r2SCAN+rVV10 predicts that Ga2 S1 Te3 Zn1 in No. 1 has a nearest neighbours (Ga–S) of 2.32 Å, a nearest neighbours (Zn–S) of 2.36 Å and a nearest neighbours (Ga–Te) of 2.61 Å. DFT (r2SCAN) gives In1 Nb2 Ta1 in No. 123 an interband ε2 (0.5 eV) of 43, an interband ε2 (0.75 eV) of 52, an interband ε2 (1 eV) of 59, an interband ε2 (1.25 eV) of 43, an interband ε2 (1.5 eV) of 36 and an interband ε2 (2 eV) of 28. DFT (r2SCAN) predicts that H4 La1 Rh1 in No. 71 has a mean Bader basin volume (La) of 20.1 Å³, a mean Bader basin volume (Rh) of 20.8 Å³ and a mean Bader basin volume (H) of 6.3 Å³. PET-OMAD-S (machine-learned potential) gives ordered InTe$_{0.5}$S$_{2.5}$ in No. 1 a volume of 27.5 Å³ per atom. DFT (r2SCAN) gives Ta1 W3 in No. 123 a formation energy of -0.09 eV per atom. BEEF-vdW gives ordered Hg$_{0.5}$Zn$_{0.5}$Se in No. 8 (+1.5% uniaxial deformation along [11$\bar{2}$0]) an energy relative to the unstrained cell of 0.697 meV/atom and a uniaxial stress, positive in tension of 0.617 GPa. DFT (r2SCAN) gives Ca1 Pd5 Sb3 in No. 63 a unscreened plasma energy of free electrons of 2.76 eV, a least unscreened plasma energy over polarisations of 2.18 eV, a lowest plasmon of 14.06 eV, a plasmonic quality −ε1/ε2 at 633 nm of 0.41, a sunlight absorbed by an opaque piece of 41 % and a daylight through a 10 nm film of 33 %. r2SCAN+rVV10 with HSE06 band edges predicts that Ba on K's site in K3NbSe4 in Pnma (site 8d at 0.06 0.55 0.29, in the growth that favours it most) (remark: further charges may be stable) has a formation energy with Fermi level in mid gap of 0.18 eV. DFT (r2SCAN) predicts that a random alloy of Zn0.891Cd0.109S in F-43m has a volume of 20.1 Å³ per atom. DFT (r2SCAN) predicts that CaYMgZn in F-43m has a states at the Fermi level of 0.74 per eV per atom. r2SCAN with HSE06 band edges gives the F interstitial (F$_\text{i}$) in alpha-quartz silica in No. 154 a transition level above valence band (+1/0) of 1.27 eV, a transition level below conduction band (+1/0) of 6.51 eV, a transition level above valence band (0/-1) of 2.15 eV and a transition level below conduction band (0/-1) of 5.63 eV. hybrid DFT (HSE06) gives Bi1 Sc1 Te3 in No. 11 a calculated least direct gap of 1.59 eV and a calculated band gap with spin-orbit coupling of 0.72 eV.